First-principles data

At the AM05 level, VInF3 (space group Pm-3m) shows a ΔEf of -1.94 eV/atom.
According to r²SCAN+rVV10, I41/amd Sn(110) on R-3m Sr3P2O8(01-15) has a shortest interatomic distance across the interface of 2.27 Å and an interface dipole barrier of 0.75 eV.
According to HSE06, La2TiNbGe2 (space group P-4m2) (-1% biaxial strain in the (001) plane) has an electronic DOS in a window of about ±0.2 eV centered on the Fermi energy of 0.569 states/eV per atom, an elastic strain energy of 2.544 meV atom⁻¹ and a mean in-plane normal stress in the tension-positive convention of -1.687 GPa.
According to r2SCAN, Ag4SnSiS2Te4 (space group Cm) has a V/N of 28.4 A^3/atom.
At the Boltzmann equation in the hybrid HSE06 level, Mg3V2O8 (magnesium orthovanadate) (space group Cmce) shows an off-diagonal share of the lattice thermal conductivity at 300 K in an HSE06 BTE calculation of 8.44 %, a ratio of largest to smallest principal lattice thermal conductivity at 300 K from the phonon Boltzmann equation at the HSE06 level of 1.21, a smallest principal value of the HSE06 BTE lattice thermal conductivity tensor at 300 K of 7.19 W/(m·K), a mean relative phonon linewidth at 300 K (BTE, HSE06) of 1.70 % and a directionally averaged HSE06 κL at 300 K of 7.74 W/(m·K).
According to r²SCAN+D3(BJ), a sheet of TcCl3 (space group C2/m) (3 layers) has a cleavage energy Ecl of 0.25 J/m^2.
At the r2SCAN level, CdGeN2 (cadmium germanium nitride) (space group I-42d) shows an E_above_hull of 10 meV atom⁻¹, a cohesion energy of 3.73 eV/atom and a crystallographic density Dx of 6.78 g/cm^3.
At the OFR2 level, AgInS2 (space group P3m1) shows an electronic DOS in a window of about ±0.2 eV centered on the Fermi energy of 0.174 states/eV per atom.
According to r²SCAN+rVV10, K2NbF6 (space group P-3m1) has a largest atomic magnetic moment of 0.47 μ_B, a net magnetization of 0.00 T and an energy by which FM order is favored over the best competing order of -5 meV per magnetic atom.
At the r²SCAN+rVV10 level, CdIn4As4Se (space group R3m) (at 600 K) shows a lattice contribution to the thermal conductivity of 4.0 W/(m·K), a κL (isotopically pure) of 4.0 W/(m·K), a phonon thermal conductivity κph in grains of size 100 nm of 2.3 W/(m·K), a lattice thermal diffusivity αL of 2.8 mm²/s, an isochoric heat capacity Cv of 1.45 MJ/(m³ K) and a heat-capacity-weighted anharmonic linewidth (% of frequency) of 3.2.
According to r2SCAN, RuIrF6 (space group P312) has a shortest Ru–F bond length of 2.00 Å and a shortest Ir–F bond length of 2.01 Å.
At the r2SCAN level, Si19C4 (space group P-43n) shows a magnetic moment of 0.00 Bohr magnetons per atom.